Simulation summary

When ScPd8Ag2 (space group C2/m) is calculated with r2SCAN, the energy above the ground-state hull is 11 meV/atom, the cohesive energy of the solid is 4.22 eV atom⁻¹, the density of states at the Fermi energy is 0.68 per eV per atom, the unenhanced Sommerfeld coefficient γ is 17.7 mJ/(mol K²) and the density ρ is 10.75 g/cm^3. We ran r2SCAN on ScY3As4 (space group Cmmm, #65) and found that its energy above the ground-state hull is 20 meV/atom, its cohesive energy of the solid is 5.22 eV atom⁻¹, its density of states at the Fermi energy is 0.08 per eV per atom, its unenhanced Sommerfeld coefficient γ is 1.52 mJ/(mol K²) and its density ρ is 5.36 g/cm^3. We ran r2SCAN+rVV10 on Y6Ge2SbSe3 (space group C2/m, #12) and found that its energy above the ground-state hull is 22 meV/atom, its cohesive energy of the solid is 5.44 eV atom⁻¹, its density of states at the Fermi energy is 0.18 per eV per atom, its unenhanced Sommerfeld coefficient γ is 5.0 mJ/(mol K²), its density ρ is 5.64 g/cm^3 and its formation energy per atom including spin-orbit coupling is -1.688 eV atom⁻¹. When MgPd2Zn3 (space group C2/c) is calculated with r2SCAN, the energy above the ground-state hull is 40 meV/atom, the cohesive energy of the solid is 2.85 eV atom⁻¹, the density of states at the Fermi energy is 0.29 per eV per atom, the unenhanced Sommerfeld coefficient γ is 4.02 mJ/(mol K²) and the density ρ is 8.24 g/cm^3. We ran r2SCAN on Ba2Pd6As3 (space group P-62m) and found that its energy above the ground-state hull is 52 meV/atom, its cohesive energy of the solid is 4.11 eV atom⁻¹, its density of states at the Fermi energy is 0.24 per eV per atom, its unenhanced Sommerfeld coefficient γ is 6.2 mJ/(mol K²) and its density ρ is 8.28 g/cm^3. When Zr3MgC2 (space group P63/mmc, #194) is calculated with r2SCAN, the energy above the ground-state hull is 21 meV/atom, the cohesive energy of the solid is 6.38 eV atom⁻¹, the density of states at the Fermi energy is 0.46 per eV per atom, the unenhanced Sommerfeld coefficient γ is 6.48 mJ/(mol K²) and the density ρ is 5.18 g/cm^3. When Mn12Sc2Si7 (space group P-6, #174) is calculated with r2SCAN, the energy above the ground-state hull is 40 meV/atom, the cohesive energy of the solid is 4.19 eV atom⁻¹, the density of states at the Fermi energy is 0.36 per eV per atom, the unenhanced Sommerfeld coefficient γ is 18.1 mJ/(mol K²) and the density ρ is 5.30 g/cm^3. We ran r2SCAN on La7Ir2Te2 (space group Imm2) and found that its energy above the ground-state hull is 57 meV/atom, its cohesive energy of the solid is 5.21 eV atom⁻¹, its density of states at the Fermi energy is 0.68 per eV per atom, its unenhanced Sommerfeld coefficient γ is 17.5 mJ/(mol K²), its density ρ is 7.69 g/cm^3 and its formation energy per atom including spin-orbit coupling is -0.988 eV atom⁻¹. We ran r2SCAN on GaAg2Ba5 (space group I4/mcm, #140) and found that its energy above the ground-state hull is 23 meV/atom, its cohesive energy of the solid is 2.58 eV atom⁻¹, its density of states at the Fermi energy is 0.77 per eV per atom, its unenhanced Sommerfeld coefficient γ is 14.48 mJ/(mol K²) and its density ρ is 4.98 g/cm^3. We ran r2SCAN on Ba8AgIn2 (space group C2/m) and found that its energy above the ground-state hull is 16 meV/atom, its cohesive energy of the solid is 2.47 eV atom⁻¹, its density of states at the Fermi energy is 0.66 per eV per atom, its unenhanced Sommerfeld coefficient γ is 17.1 mJ/(mol K²) and its density ρ is 4.69 g/cm^3. We ran r2SCAN+U on TiBi25O39 (space group P1, #1) and found that its energy above the ground-state hull is 23 meV/atom, its density of states at the Fermi energy is 0.13 per eV per atom, its unenhanced Sommerfeld coefficient γ is 19.5 mJ/(mol K²), its density ρ is 9.06 g/cm^3 and its formation energy per atom including spin-orbit coupling is -1.281 eV atom⁻¹. We ran r2SCAN on Ag2Sc3C (space group Cmmm, #65) and found that its energy above the ground-state hull is 72 meV/atom, its cohesive energy of the solid is 4.60 eV atom⁻¹, its density of states at the Fermi energy is 0.75 per eV per atom, its unenhanced Sommerfeld coefficient γ is 10.68 mJ/(mol K²) and its density ρ is 5.60 g/cm^3. When Ga6Mg2La (space group P6/mmm, #191) is calculated with r2SCAN, the energy above the ground-state hull is 107 meV/atom, the cohesive energy of the solid is 2.99 eV atom⁻¹, the density of states at the Fermi energy is 0.36 per eV per atom, the unenhanced Sommerfeld coefficient γ is 7.74 mJ/(mol K²) and the density ρ is 5.21 g/cm^3. We ran r2SCAN on Cu4TiSc (space group P4/mmm, #123) and found that its energy above the ground-state hull is 15 meV/atom, its cohesive energy of the solid is 4.23 eV atom⁻¹, its density of states at the Fermi energy is 0.26 per eV per atom, its unenhanced Sommerfeld coefficient γ is 3.66 mJ/(mol K²) and its density ρ is 6.88 g/cm^3. When Pt2PdSc (space group P4/mmm, #123) is calculated with r2SCAN, the energy above the ground-state hull is 0.0 meV/atom, the cohesive energy of the solid is 5.91 eV atom⁻¹, the density of states at the Fermi energy is 0.77 per eV per atom, the unenhanced Sommerfeld coefficient γ is 7.24 mJ/(mol K²), the density ρ is 14.3 g/cm^3 and the formation energy per atom including spin-orbit coupling is -1.017 eV atom⁻¹. We ran r2SCAN+rVV10 on InLaCa2N (space group P4/mmm, #123) and found that its energy above the ground-state hull is 12 meV/atom, its cohesive energy of the solid is 4.15 eV atom⁻¹, its density of states at the Fermi energy is 0.67 per eV per atom, its unenhanced Sommerfeld coefficient γ is 7.95 mJ/(mol K²) and its density ρ is 4.67 g/cm^3. When Lu2Ca (space group Fd-3m, #227) is calculated with r2SCAN, the energy above the ground-state hull is 238 meV/atom, the cohesive energy of the solid is 3.34 eV atom⁻¹, the density of states at the Fermi energy is 1.30 per eV per atom, the unenhanced Sommerfeld coefficient γ is 9.18 mJ/(mol K²) and the density ρ is 6.23 g/cm^3. When Sr2La4Sb3O2 (space group I4/mmm) is calculated with r2SCAN+rVV10, the energy above the ground-state hull is 33 meV/atom, the cohesive energy of the solid is 5.17 eV atom⁻¹, the density of states at the Fermi energy is 0.25 per eV per atom, the unenhanced Sommerfeld coefficient γ is 6.5 mJ/(mol K²), the density ρ is 5.91 g/cm^3 and the formation energy per atom including spin-orbit coupling is -1.997 eV atom⁻¹. We ran r2SCAN on SnPd2La2 (space group Immm, #71) and found that its energy above the ground-state hull is 0.0 meV/atom, its cohesive energy of the solid is 4.82 eV atom⁻¹, its density of states at the Fermi energy is 0.30 per eV per atom, its unenhanced Sommerfeld coefficient γ is 3.55 mJ/(mol K²), its density ρ is 8.28 g/cm^3 and its formation energy per atom including spin-orbit coupling is -0.955 eV atom⁻¹. When AlTa (space group Cmcm, #63) is calculated with r2SCAN, the energy above the ground-state hull is 75 meV/atom, the cohesive energy of the solid is 6.03 eV atom⁻¹, the density of states at the Fermi energy is 0.47 per eV per atom, the unenhanced Sommerfeld coefficient γ is 2.24 mJ/(mol K²), the density ρ is 10.44 g/cm^3 and the formation energy per atom including spin-orbit coupling is -0.262 eV atom⁻¹. As measured, AlTa (phase not stated) has a formation enthalpy of -0.416 eV/atom (298 K). When AgY2Sb4 (space group P-4m2, #115) is calculated with r2SCAN+rVV10, the energy above the ground-state hull is 79 meV/atom, the cohesive energy of the solid is 4.03 eV atom⁻¹, the density of states at the Fermi energy is 0.40 per eV per atom, the unenhanced Sommerfeld coefficient γ is 6.58 mJ/(mol K²), the density ρ is 6.97 g/cm^3 and the formation energy per atom including spin-orbit coupling is -0.738 eV atom⁻¹. When AuAgPd (space group C2/m, #12) is calculated with r2SCAN, the energy above the ground-state hull is 25 meV/atom, the cohesive energy of the solid is 3.56 eV atom⁻¹, the density of states at the Fermi energy is 0.30 per eV per atom, the unenhanced Sommerfeld coefficient γ is 2.13 mJ/(mol K²), the density ρ is 13.79 g/cm^3 and the formation energy per atom including spin-orbit coupling is -0.095 eV atom⁻¹. When Pt9Hf2Ge (space group P4/mmm, #123) is calculated with r2SCAN, the energy above the ground-state hull is 74 meV/atom, the cohesive energy of the solid is 6.49 eV atom⁻¹, the density of states at the Fermi energy is 0.23 per eV per atom, the unenhanced Sommerfeld coefficient γ is 6.5 mJ/(mol K²), the density ρ is 19.12 g/cm^3 and the formation energy per atom including spin-orbit coupling is -0.811 eV atom⁻¹. We ran r2SCAN on Rh2TiZr (space group P4/mmm, #123) and found that its energy above the ground-state hull is 55 meV/atom, its cohesive energy of the solid is 6.13 eV atom⁻¹, its density of states at the Fermi energy is 0.89 per eV per atom, its unenhanced Sommerfeld coefficient γ is 8.40 mJ/(mol K²) and its density ρ is 8.90 g/cm^3.